[HSE06] y-Y2Si2O7, Mg_Y (remark: further charges may be stable): charge-state transition level (-1/0) referenced to the VBM = 1.04 eV, charge-state transition level (-1/0) under the CBM = 6.03 eV
[r2SCAN with HSE06 band edges] Ag2ZnSiS4 (Pc), F on S's site, site 2a at 0.82 0.34 0.72: charge-state transition level (-1/+1) referenced to the VBM = 2.38 eV, charge-state transition level (-1/+1) under the CBM = 0.57 eV
[HSE06] cubic AlAs, H_i–Si_Al center: charge-state transition level (0/+2) referenced to the VBM = 0.53 eV, charge-state transition level (0/+2) under the CBM = 1.56 eV
[r2SCAN with HSE06 band edges] ZnBeSi2P4 (I-4), O_P: charge-state transition level (0/+1) referenced to the VBM = 1.39 eV, charge-state transition level (0/+1) under the CBM = 0.58 eV, charge-state transition level (-1/0) referenced to the VBM = 1.40 eV, charge-state transition level (-1/0) under the CBM = 0.57 eV
[r2SCAN with HSE06 band edges] Lu2O4 (C2/m), V_O, 4i site at (0.4, 0, 0.55): charge-state transition level (-1/0) referenced to the VBM = 2.77 eV, charge-state transition level (-1/0) under the CBM = 3.16 eV, charge-state transition level (-2/-1) referenced to the VBM = 3.08 eV, charge-state transition level (-2/-1) under the CBM = 2.84 eV, charge-state transition level (-3/-2) referenced to the VBM = 3.35 eV, charge-state transition level (-3/-2) under the CBM = 2.58 eV
[HSE06] amorphous TeO2, Ni on Te's site, mean over sites (remark: this method failed its lab check; a learned potential made the glass): charge-state transition level (-2/-1) referenced to the VBM = 0.75 eV, charge-state transition level (-2/-1) under the CBM = 3.17 eV
[r2SCAN with HSE06 band edges] olivine-type Ca2SiS4, Si_S, Wyckoff position 8d at (0.17, 0.54, 0.27) (remark: further charges may be stable): charge-state transition level (+2/+4) referenced to the VBM = 0.88 eV, charge-state transition level (+2/+4) under the CBM = 3.38 eV, charge-state transition level (+1/+2) referenced to the VBM = 1.36 eV, charge-state transition level (+1/+2) under the CBM = 2.89 eV, charge-state transition level (0/+1) referenced to the VBM = 1.83 eV, charge-state transition level (0/+1) under the CBM = 2.43 eV
[HSE06] Mo4BiCs5O16 (C2/c), Mo_Bi: charge-state transition level (+2/+3) referenced to the VBM = 0.93 eV, charge-state transition level (+2/+3) under the CBM = 3.94 eV, charge-state transition level (+1/+2) referenced to the VBM = 1.80 eV, charge-state transition level (+1/+2) under the CBM = 3.07 eV, charge-state transition level (0/+1) referenced to the VBM = 2.73 eV, charge-state transition level (0/+1) under the CBM = 2.14 eV
[DD-RSH-CAM] ZnNaP (P4/nmm), H_i: charge-state transition level (-1/+1) referenced to the VBM = 1.13 eV, charge-state transition level (-1/+1) under the CBM = 1.02 eV
[HSE06] BiTeI (P2_1/m), Bi_Te (remark: further charges may be stable): charge-state transition level (0/+3) referenced to the VBM = 0.35 eV, charge-state transition level (0/+3) under the CBM = 1.38 eV, charge-state transition level (-1/0) referenced to the VBM = 0.58 eV, charge-state transition level (-1/0) under the CBM = 1.15 eV
[HSE06] C-type Y2O3, Ge_Y–Ca_Y center (remark: some electrons of Ca_Y–Ge_Y(-3) may be the host's own; some electrons of Ca_Y–Ge_Y(-4) may be the host's own): charge-state transition level (-4/-3) referenced to the VBM = 5.55 eV, charge-state transition level (-4/-3) under the CBM = 0.11 eV
[r2SCAN+rVV10 with HSE06 band edges] wurtzite CdTe (P63mc), Ag on Cd's site: charge-state transition level (-1/0) referenced to the VBM = 0.13 eV, charge-state transition level (-1/0) under the CBM = 1.48 eV; vs measured: CdTe (F-43m): defect level above the valence band 0.107 eV (for Ag, acceptor, Cd site), defect level above the valence band 108 meV (for Ag, substitutional acceptor, photoluminescence)